monoclinic BaSc2Si3O10 in P2_1/m, no. 11; DFT-r2SCAN; band gap pressure coefficient 34.3 meV/GPa; computed dE_g/d ln V -3.95 eV; computed derivative of the smallest direct gap with respect to ln V -4.66 eV; modulus of hydrostatic compression 115 GPa
orthorhombic GeTe (germanium telluride) in Pnma, no. 62, temperature: 900, bands: hse06, doping: 20; Boltzmann transport at a constant relaxation time (r2SCAN's bands fitted to HSE06's, with spin-orbit coupling); thermopower at 900 K for electron doping of 10²⁰ cm⁻³ within the constant scattering time approximation -189 μV K⁻¹; conductivity effective mass at an electron concentration of 10²⁰ cm⁻³ and 900 K 0.27 m_e; n-type Nv*K* at 900 K and a carrier density of 10²⁰ cm⁻³ 3.6; maximum n-type power factor at 900 K (τ = 10 fs) 56.1 μW/(cm K²); maximum n-type power factor along the best axis at 900 K (τ = 10 fs) 96.0 μW/(cm K²); thermoelectric power factor (PF) anisotropy ratio, best/worst axis, with electron doping optimized for the best axis (T = 900 K) 5.8
CaIn2SnO6 in R3, -0.75% biaxial strain in the (10-10) plane; MACE-MPA-0 (machine-learned potential); average volume per atom 13.4 Å³ per atom
ScTi2Zn6 in P6/mmm; DFT-r2SCAN; C11 221 GPa; C12 57.9 GPa; C13 54.7 GPa; C33 152 GPa; C44 66.5 GPa
tetragonal MgNiIn4 in I4/mcm, no. 140; DFT-r2SCAN; hyperbolic window width 0.00 eV; average interband ε₂ between 800 and 2500 nm 51
Au(001) on Sr-ended SrHfO3(101) (orthorhombic perovskite structure); r2SCAN+rVV10 with HSE06 band edges; electron barrier height 3.14 eV
monoclinic Rb2TaBr4F2 in C2/m, no. 12; r2SCAN+rVV10 shifted to the HSE06 gap; computed onset–gap separation (E_onset − E_gap) 0.24 eV; lowest photon energy with direct absorption coefficient α_dir ≥ 10 μm⁻¹ 2.82 eV; α at 589 nm (direct transitions only) 0.00 per μm; ideal solar cell efficiency for a 0.5 μm thick absorber with direct absorption only 3.8 %
orthorhombic Rh2SiAs in Pmc2_1, no. 26; DFT-r2SCAN; unscreened free-carrier plasma energy ħω_p 3.72 eV; lowest principal unscreened plasma frequency 2.77 eV; lowest plasmon energy 21.06 eV; total solar absorptance of an opaque surface 53 %; luminous transmittance of a 10 nm thick film 22 %; hyperbolic window width 0.11 eV
hexagonal LiVTe2 in P6_3/mmc, no. 194, +1% biaxial strain in the (0001) plane; DFT-PBEsol; wavenumber of the lowest-lying optical phonon at the Brillouin zone centre (negative if imaginary) 37.32 cm⁻¹
K2Mg(CO3)2 in R-3m; MS2; isotropic shear modulus 28.3 GPa; aggregate Young's modulus 73.4 GPa; isotropic Poisson's ratio 0.298; C11 174 GPa; C12 53.6 GPa; C13 28.7 GPa
Rb2Ni(H2P2O7)2·2H2O in P-1; r2SCAN+U; principal EFG component Vzz at the Rb site -3.26 ×10²¹ V/m²; electric field gradient asymmetry η at the rubidium nucleus 0.24; magnitude of CQ(Rb) 10.5 MHz; maximum rubidium nuclear quadrupole resonance (NQR) frequency 5.31 MHz; principal EFG component Vzz at the Ni site 0.72 ×10²¹ V/m²; electric field gradient asymmetry η at the nickel nucleus 0.50
orthorhombic Ba6AuZn5 in Cmmm, no. 65; DFT-r2SCAN; mean Bader effective charge QB of Ba 1.08 e; mean Bader effective charge QB of Au -1.39 e; mean Bader effective charge QB of Zn -1.02 e
rhombohedral NbRh3Bi12 in R-3, no. 148, double counting: fixed, bands: r2scan, kelvin: 600; r2SCAN+DMFT at 600 K with a fixed double counting; magnetic-ion character at the poorer band edge in DMFT, set to 0 if gapless or if a wide band determines the gap 0.00 %
monoclinic Mn(CO3)2 (manganese(IV) carbonate) in P2_1/c, no. 14, at 600 K; r2SCAN+U; force from third-order IFCs as % of that from second-order IFCs at classical thermal displacements 18; percentage of the inverse lifetime of heat-carrying phonons due to four-phonon collisions 35; percentage of lattice thermal conductivity from wave-like tunnelling 14
cubic Bi3FeO in Pm-3m, no. 221; DFT-PBEsol (remark: not the ground state); computed E_gap 0.00 eV
theta-Al2O3 in C2/m, Ga on Al's site next to N on O's site; DFT-r2SCAN; (+/3+) level relative to the valence band maximum -0.89 eV; (0/+) level relative to the valence band maximum 0.28 eV; (-/0) level relative to the valence band maximum 1.86 eV